Calculated properties

AgIn3P2Se2 [P-4m2] / r2SCAN+rVV10 / root mean square atomic displacement (Ag, ∥ c, 298 K) 0.211 Å / root mean square atomic displacement (Ag, ⊥ c, 298 K) 0.222 Å / root mean square atomic displacement (In, ∥ c, 298 K) 0.116 Å / root mean square atomic displacement (In, ⊥ c, 298 K) 0.110 Å / root mean square atomic displacement (P, ∥ c, 298 K) 0.108 Å / root mean square atomic displacement (P, ⊥ c, 298 K) 0.101 Å
Ba₂Cu₂F₇ [P1̄] / r2SCAN+U / per-atom electron population of the occupied Ba(5p) states 5.9 / mean energy of the filled barium 5p states measured from the valence band edge -12.24 eV / per-atom electron population of the occupied Cu(3d) states 9.5 / mean energy of the filled copper 3d states measured from the valence band edge -3.13 eV / per-atom electron population of the occupied F(2p) states 5.7 / mean energy of the filled fluorine 2p states measured from the valence band edge -5.09 eV
PdAl₂ [Fm3̄m] / r²SCAN / perceptual lightness L* 94 / a* value -10 / b* 35 / chroma (C*_ab) 37
Tl₈NpS₆ [R3̄] / r2SCAN+rVV10 / m_h* (ab plane) 1.1 m_e / hole eff. mass (c direction) 5.6 m_e
In₃B₃As₄Sb₂ [P3m1] / PBEsol / theoretical band gap 0.00 eV
TiNiGa [P6₃/mmc] / r²SCAN / per-atom electron population of the occupied Ti(3d) states 2.9 / centroid of the occupied Ti 3d PDOS (E_F = 0) -1.98 eV / per-atom electron population of the occupied Ni(3d) states 8.8 / centroid of the occupied Ni 3d PDOS (E_F = 0) -2.21 eV / per-atom electron population of the occupied Ga(4s) states 1.2 / centroid of the occupied Ga 4s PDOS (E_F = 0) -7.17 eV
BaSrCr2O8 [R-3], holes / r2SCAN + spin-orbit coupling (remark: The holes are so heavy that they may hop rather than move in bands, which the calculation assumes) / Seebeck coefficient (1e+18 cm⁻³ doping, 300 K) 783 uV/K / Seebeck coefficient (1e+19 cm⁻³ doping, 300 K) 584 uV/K / Seebeck coefficient (1e+20 cm⁻³ doping, 300 K) 387 uV/K / Seebeck coefficient (1e+21 cm⁻³ doping, 300 K) 195 uV/K
MgSc2O4 [Fd-3m], electrons / HSE06 + spin-orbit coupling / Seebeck coefficient (1e+18 cm⁻³ doping, 600 K) -629 uV/K / Seebeck coefficient (1e+19 cm⁻³ doping, 600 K) -432 uV/K / Seebeck coefficient (1e+20 cm⁻³ doping, 600 K) -239 uV/K / Seebeck coefficient (1e+21 cm⁻³ doping, 600 K) -86 uV/K